Computed values

Q: What does DFT (r2SCAN) give for Rh1 Ti1 V2 (F4̄3m, No. 216) (remark: metallic, and in good metals electrons carry most of the heat)?
A: The K/G is 2.14, the longitudinal acoustic velocity is 6.00 km/s, the shear wave velocity is 3.22 km/s, the mean acoustic wave velocity is 3.60 km/s, the θ_Debye is 443 K and the theoretical minimum κL is 1.2 W m-1 K-1.